Compound	Space group	Case	Functional	Result	measured
ordered In0.5Ga0.5N	R3m, No. 160	under uniaxial strain of +3% in the [0001] direction, other dimensions fixed	DFT (PBEsol)	mean nearest-neighbor separation 2.016 Å; d_min(Ga–first shell) 1.954 Å; longest Ga bond length in the first coordination shell 2.036 Å	-
calcium sulphate	P-6m2, No. 187	-	DFT (r2SCAN)	mass per unit volume 2.64 g/cm3; E_hull (compound itself excluded from the hull) 574 meV per atom; cohesive energy of the solid 4.55 eV/atom	CaSO4 (CaSO4 II (anhydrite), Cmcm): density = 2.96 g/cm³; CaSO4 (Cmcm): cohesive energy = 2887.8 kJ/mol (298.15 K, enthalpy of atomisation at 298 K)